Calculated properties

orthorhombic Sb2S3(100) on a cubic InSb(110) substrate / r2SCAN+rVV10 / work of separation: 0.21 J/m² / shortest distance across: 2.52 Å / interface dipole: 0.22 eV